Simulation summary

| crystal | symmetry | functional | hyperbolic window width [eV] | mean imaginary part of the interband dielectric function from 800 to 2500 nm |
|---|---|---|---|---|
| Nb3V8In | P3m1 | r2SCAN | 0.00 | 59 |